AgZr2TeO8 in C2/m
functional: DFT (r2SCAN)
hole mass 11° off the ab-plane normal: 0.89 m0
hole effective mass at 11° from the a axis: 2.2 m0
effective mass of holes in the b direction: 2.6 m0